Simulation summary

* Sc4SiGeO10 in I-4m2: GGA-PBEsol cell volume V 407.0 Å³, number of formula units Z 2
* TiGe3Te8 in P2: MACE-MPA-0 (machine-learned potential) volume of the unit cell 358.0 Å³, number of formula units Z 1, volume per atom 29.83 Å³
* Zn3Si in Cmmm: r²SCAN unit-cell volume (Z = 2) 116.7 Å³, volume per atom 14.59 Å³
* YAg2In in I4/mmm: PET-MAD-S 1.6 (machine-learned potential) volume of the unit cell 168.4 Å³, number of formula units Z 2
* RuPt3 in P4/nmm: PET-OMAD-S (machine-learned potential) cell volume V (8 atoms) 116.6 Å³
* Ca3SiSe in P3m1: r²SCAN volume of the unit cell (5 atoms) 143.4 Å³
* Sc2SbTe in R-3m: r²SCAN cell volume V (hexagonal axes, Z = 3) 306.7 Å³, volume per atom 25.56 Å³
* Ti5Ga4 in P6_3/mcm: r²SCAN volume of the unit cell (18 atoms) 288.0 Å³
* Ba4TeS5 in C2/m: r²SCAN+rVV10 volume of the unit cell 631.6 Å³, number of formula units Z 2
* Mg4RhPd in P4/mmm: r²SCAN conventional cell volume 104.1 Å³, number of atoms in the cell 6, volume per atom 17.35 Å³
* Li2PdGa in F-43m: rSCAN unit cell volume (16 atoms) 221.3 Å³, volume per atom 13.83 Å³
* cubic BaSnO3 in Pm-3m: r²SCAN unit cell volume (5 atoms) 70.50 Å³
* TiTaGe2Si2 in C2: GGA-PBEsol volume of the conventional unit cell (12 atoms) 177.8 Å³
* BaNi2As2 in P-3m1: GGA-PBEsol cell volume V (Z = 1) 99.51 Å³, volume per atom 19.90 Å³
* V4MoAl in P4/mmm: GGA-PBEsol volume of the unit cell (6 atoms) 81.80 Å³, volume per atom 13.63 Å³
* Cd2HgZn2Se5 in R3m: HSE cell volume V (hexagonal axes) 800.8 Å³, number of formula units Z 3